Simulation summary

We ran DFT-PBEsol on Sc$_{5}$Al$_{4}$ [P6$_{3}$/mcm] and found that its volume of the conventional unit cell is 357.8 Å³ and its number of atoms in the cell is 18.

We ran SevenNet-0 (machine-learned potential) on Sc$_{2}$Fe$_{3}$Si [P6$_{3}$/mmc] and found that its volume of the conventional unit cell is 169.3 Å³ and its number of formula units Z is 2.

We ran AM05 on Ge$_{5}$STe$_{4}$ [R$\bar{3}$m] and found that its volume of the conventional unit cell (hexagonal axes, 30 atoms) is 729.3 Å³ and its volume per atom is 24.31 Å³.

We ran r2SCAN+D3(BJ)+SOC on NbPdSi [Pnma] and found that its volume of the conventional unit cell is 177.9 Å³ and its number of atoms in the cell is 12.

We ran PBEsol+D3(BJ) on cristobalite-type germanium oxide [P4$_{1}$2$_{1}$2] and found that its volume of the conventional unit cell (12 atoms) is 158.5 Å³ and its volume per atom is 13.21 Å³.

We ran PET-OMat-S (machine-learned potential) on MgCdS$_{2}$ [Cm] and found that its volume of the conventional unit cell is 787.0 Å³, its number of formula units Z is 8 and its volume per atom is 24.59 Å³.

When Nb2MoPt [P4/mmm] is calculated with DFT (r2SCAN), the volume of the conventional unit cell (Z = 1) is 66.87 Å³ and the volume per atom is 16.72 Å³.

We ran DFT (r2SCAN) on Ba$_{4}$GeTe$_{2}$ [Cmcm] and found that its volume of the conventional unit cell (Z = 4) is 1276 Å³.

When Sc2InTe [R3m] is calculated with optB88-vdW, the volume of the conventional unit cell (hexagonal axes, 12 atoms) is 309.9 Å³ and the volume per atom is 25.82 Å³.

We ran DFT-PBEsol on Cd$_{2}$MnS$_{3}$ [Imm2] and found that its volume of the conventional unit cell is 279.2 Å³ and its number of formula units Z is 2.

We ran DFT-PBEsol on MgHgBeS$_{3}$ [Imm2] and found that its volume of the conventional unit cell (Z = 2) is 243.0 Å³.

We ran DFT (LDA) on NaAsCO [R3m] and found that its volume of the conventional unit cell (hexagonal axes, 12 atoms) is 307.9 Å³ and its volume per atom is 25.66 Å³.

When V$_{4}$GaC$_{2}$As [P$\bar{6}$m2] is calculated with DFT-PBEsol, the volume of the conventional unit cell (8 atoms) is 92.60 Å³.

We ran DFT-PBEsol on L12 trititanium aluminide and found that its volume of the conventional unit cell is 64.21 Å³, its number of formula units Z is 1 and its volume per atom is 16.05 Å³.

We ran DFT (r2SCAN) on Na4BiIn3S8 [R-3m] and found that its volume of the conventional unit cell (hexagonal axes) is 1045 Å³ and its number of atoms in the cell is 48.

We ran DFT-PBE on CoCd$_{8}$In$_{3}$ [P6$_{3}$mc] and found that its volume of the conventional unit cell is 561.4 Å³ and its number of formula units Z is 2.

When Mg$_{2}$Zn$_{3}$Ti$_{5}$O$_{15}$ [Cc] is calculated with r2SCAN+U, the volume of the conventional unit cell is 1024 Å³ and the number of atoms in the cell is 100.

When CdZnO$_{2}$ [R3m] is calculated with PET-MAD-S 1.6+D3(BJ) (machine-learned potential), the volume of the conventional unit cell (hexagonal axes, 24 atoms) is 329.0 Å³ and the volume per atom is 13.71 Å³.

We ran SevenNet-l3i5 (machine-learned potential) on Sn$_{3}$GeO$_{8}$ [Immm] and found that its volume of the conventional unit cell (24 atoms) is 285.7 Å³.

We ran DFT (r2SCAN) on Zn$_{3}$In$_{2}$O$_{4}$ [P$\bar{3}$m1] and found that its volume of the conventional unit cell is 1029 Å³ and its number of formula units Z is 8.

We ran r2SCAN+D3(BJ)-ATM on tetragonal strontium hafnium oxide and found that its volume of the conventional unit cell (Z = 4) is 271.9 Å³.

We ran DFT-PBEsol on MgYGaO4 [I4mm] and found that its volume of the conventional unit cell (Z = 2) is 158.7 Å³.

When MgLa$_{3}$Al [Cmcm] is calculated with PET-OMat-S (machine-learned potential), the volume of the conventional unit cell (Z = 4) is 620.3 Å³.

When NbAl$_{5}$ [P6$_{3}$22] is calculated with DFT (r2SCAN), the volume of the conventional unit cell is 192.2 Å³ and the number of formula units Z is 2.

We ran DFT (r2SCAN) on Ni8GeSi7 [P-1] and found that its volume of the conventional unit cell (32 atoms) is 386.2 Å³.

When ZrNiAuSi$_{2}$ [I$\bar{4}$m2] is calculated with DFT-PBEsol, the volume of the conventional unit cell is 150.5 Å³ and the number of atoms in the cell is 10.

When cubic NiP2 [Pa-3] is calculated with DFT-PBEsol, the volume of the conventional unit cell (12 atoms) is 157.3 Å³ and the volume per atom is 13.11 Å³.

We ran r2SCAN+U+rVV10 on KVCl$_{4}$ [I$\bar{4}$] and found that its volume of the conventional unit cell (12 atoms) is 332.8 Å³ and its volume per atom is 27.73 Å³.

When RbSiH2 [C2] is calculated with PET-MAD-S 1.6+D3(BJ) (machine-learned potential), the volume of the conventional unit cell is 390.8 Å³, the number of formula units Z is 4 and the volume per atom is 24.42 Å³.

When Au3GeBi2 [I4/mmm] is calculated with hybrid DFT (HSE06), the volume of the conventional unit cell (Z = 2) is 282.0 Å³.

We ran DFT (r2SCAN) on rock-salt potassium bromide [Fm$\bar{3}$m] and found that its volume of the conventional unit cell is 288.6 Å³ and its number of formula units Z is 4.

When CsRbPb$_{2}$Sn$_{2}$O$_{7}$ [P3] is calculated with MACE-MPA-0 (machine-learned potential), the volume of the conventional unit cell (Z = 1) is 306.5 Å³.